DFT results

Q: What does r²SCAN give for Al2GaLuO6 in R3?
A: The unit cell volume (hexagonal axes) is 297.1 Å³ and the number of atoms in the cell is 30.

Q: What does SevenNet-0 (machine-learned potential) give for W3Fe3Ge2 in Pmmm (remark: doubtful: it relaxed to a cell whose proportions differ from the given one's by over 8%)?
A: The unit cell volume (Z = 1) is 109.8 Å³ and the volume per atom is 13.72 Å³.

Q: What does r²SCAN give for cubic O3PbZr in Pm-3m?
A: The unit cell volume (Z = 1) is 72.06 Å³.

Q: What does r²SCAN give for Ge4Ni3Sc4 in C2/m?
A: The unit cell volume is 354.4 Å³ and the number of atoms in the cell is 22.

Task: estimate the r²SCAN+rVV10 result for AgZn2AlTe4 in I-42m.
Answer: unit cell volume 467.7 Å³ and number of atoms in the cell 16

Q: What does LDA give for CuMnN2Tl in P-4m2 (remark: doubtful)?
A: The unit cell volume (Z = 1) is 73.09 Å³.

Q: What does PBEsol give for P2Pt in C2/c?
A: The unit cell volume (12 atoms) is 197.7 Å³ and the volume per atom is 16.47 Å³.

Q: What does SevenNet-l3i5 (machine-learned potential) give for Cd2HgTe3 in Imm2?
A: The unit cell volume (Z = 2) is 439.0 Å³ and the volume per atom is 36.58 Å³.

Task: estimate the BLYP result for Mg3N4SiSr in I4_1/a.
Answer: unit cell volume 1876 Å³ and number of formula units Z 16

Task: estimate the PET-MAD-S 1.6 (machine-learned potential) result for BiSr2 in I4/mmm.
Answer: unit cell volume 469.6 Å³, number of atoms in the cell 12 and volume per atom 39.13 Å³

Q: What does HSE12s+SOC give for Hf3SnO8 in P-43m?
A: The unit cell volume (Z = 1) is 130.7 Å³ and the volume per atom is 10.89 Å³.

Task: estimate the rVV10 result for C2Ge3Si in P3m1.
Answer: unit cell volume 96.77 Å³ and number of formula units Z 1

Q: What does PBEsol give for Cd2Li2Pd3Pt9 in Fmm2?
A: The unit cell volume (Z = 4) is 949.8 Å³ and the volume per atom is 14.84 Å³.

Q: What does PBEsol give for CdMgSe2 in P3m1?
A: The unit cell volume (4 atoms) is 108.8 Å³.

Task: estimate the r²SCAN result for CuGe2LaMn in P4/nmm.
Answer: unit cell volume (10 atoms) 189.4 Å³ and volume per atom 18.94 Å³

Task: estimate the optPBE-vdW result for TaSnSSe3 in Pm.
Answer: unit cell volume (Z = 1) 156.1 Å³

Q: What does r²SCAN give for Na3CrF6 in P21/c?
A: The unit cell volume (20 atoms) is 242.4 Å³ and the volume per atom is 12.12 Å³.

Task: estimate the SevenNet-0 (machine-learned potential) result for CaPTeY in R3m.
Answer: unit cell volume (hexagonal axes, Z = 3) 330.9 Å³

Task: estimate the PET-OMat-S (machine-learned potential) result for Zr2TiN in P63/mmc.
Answer: unit cell volume 135.5 Å³ and number of formula units Z 2

Task: estimate the optB86b-vdW result for OPb in Pmn2_1.
Answer: unit cell volume (Z = 2) 75.88 Å³

Q: What does PET-OMat-S (machine-learned potential) give for CoGe in Pnma?
A: The unit cell volume (8 atoms) is 106.5 Å³.

Task: estimate the PBEsol result for LuSc4 in I4/mmm.
Answer: unit cell volume 242.9 Å³ and number of formula units Z 2

Q: What does r²SCAN give for Br5Cs3Zn in I4/mcm?
A: The unit cell volume (36 atoms) is 1427 Å³.

Q: What does r²SCAN give for LaO3Ti in R-3c?
A: The unit cell volume (hexagonal axes, 30 atoms) is 370.8 Å³ and the volume per atom is 12.36 Å³.